DFT results

Crystal	Space group	Case	Theory	Remark	Result
diamond (carbon)	-	substitutional Ir (Ir_C)	DD-RSH-CAM	-	zero-phonon line (ZPL) for hole capture at q = 0 3.37 eV; reorganisation energy λ for hole capture by a centre of charge 0 0.31 eV; mean phonon energy Eph for capture of a hole by the 0 charge state 96 meV; classical barrier for nonradiative hole capture in charge state 0 7.46 eV; emission peak energy for radiative hole capture in charge state 0 3.06 eV; emission FWHM at 300 K for hole capture in charge state 0 0.42 eV
chalcopyrite GaAs0.5P0.5	-	P antisite on the Ga site (P_Ga)	r2SCAN with HSE06 band edges	-	zero-phonon energy for electron capture at a centre of charge +1 1.07 eV; lattice reorganization energy λ (e⁻ capture, initial q = +1) 0.36 eV; mean phonon energy of the q → q − 1 electron-capture transition with q = +1 24 meV; classical NMP barrier (e⁻ capture, initial charge state +1) 0.35 eV; luminescence peak if a centre of charge +1 captures an electron radiatively 0.71 eV; emission linewidth at 300 K for electron capture by the +1 charge state 0.33 eV
m-zirconia	-	interstitial Zr (Zr_i)	r2SCAN with HSE06 band edges	further charges may be stable	zero-phonon line (ZPL) for hole capture at q = +3 2.81 eV; reorganisation energy λ for hole capture by a centre of charge +3 0.81 eV; mean phonon energy Eph for capture of a hole by the +3 charge state 71 meV; lower bound on the electron–phonon coupling strength (Huang–Rhys S) for hole capture at defect charge +3 11.4; classical barrier for nonradiative hole capture in charge state +3 1.24 eV; emission peak energy for radiative hole capture in charge state +3 2.00 eV
olivine-type Mg2GeSe4	-	vacant Mg site (Va_Mg), 4c (0.23, 0.25, 0.5)	r2SCAN with HSE06 band edges	further charges may be stable	zero-phonon energy for electron capture at a centre of charge -1 1.44 eV; lattice reorganization energy λ (e⁻ capture, initial q = -1) 0.40 eV; mean phonon energy of the q → q − 1 electron-capture transition with q = -1 26 meV; lower-bound estimate of the Huang–Rhys parameter S for electron trapping in charge state -1 15.7; classical NMP barrier (e⁻ capture, initial charge state -1) 0.67 eV; luminescence peak if a centre of charge -1 captures an electron radiatively 1.04 eV
Cs3Pr2PmS6	C2/m, no. 12	vacant Pr site (Va_Pr)	r2SCAN+rVV10 with HSE06 band edges	further charges may be stable	zero-phonon energy for electron capture at a centre of charge -2 1.51 eV; lattice reorganization energy λ (e⁻ capture, initial q = -2) 0.55 eV; mean phonon energy of the q → q − 1 electron-capture transition with q = -2 21 meV; lower-bound estimate of the Huang–Rhys parameter S for electron trapping in charge state -2 26.3; classical NMP barrier (e⁻ capture, initial charge state -2) 0.43 eV; luminescence peak if a centre of charge -2 captures an electron radiatively 0.97 eV
hexagonal boron nitride	-	As atom occupying a N lattice site (As_N)	DFT-HSE06	further charges may be stable	zero-phonon energy for electron capture at a centre of charge +1 4.93 eV; lattice reorganization energy λ (e⁻ capture, initial q = +1) 0.58 eV; luminescence peak if a centre of charge +1 captures an electron radiatively 4.35 eV; emission linewidth at 300 K for electron capture by the +1 charge state 0.59 eV
4H-silicon carbide	-	Sr atom occupying a C lattice site (Sr_C), position 2a, x/a = 0, y/b = 0, z/c = 0.19	DFT-HSE06	further charges may be stable	zero-phonon energy for electron capture at a centre of charge +3 1.60 eV; lattice reorganization energy λ (e⁻ capture, initial q = +3) 0.24 eV; mean phonon energy of the q → q − 1 electron-capture transition with q = +3 75 meV; lower-bound estimate of the Huang–Rhys parameter S for electron trapping in charge state +3 3.3; classical NMP barrier (e⁻ capture, initial charge state +3) 1.88 eV; luminescence peak if a centre of charge +3 captures an electron radiatively 1.35 eV
MgB9N	R-3m, no. 166	C atom occupying a N lattice site (C_N)	r2SCAN with HSE06 band edges	-	zero-phonon line (ZPL) for hole capture at q = -1 1.64 eV; reorganisation energy λ for hole capture by a centre of charge -1 0.40 eV; mean phonon energy Eph for capture of a hole by the -1 charge state 89 meV; lower bound on the electron–phonon coupling strength (Huang–Rhys S) for hole capture at defect charge -1 4.5; classical barrier for nonradiative hole capture in charge state -1 0.96 eV; emission peak energy for radiative hole capture in charge state -1 1.24 eV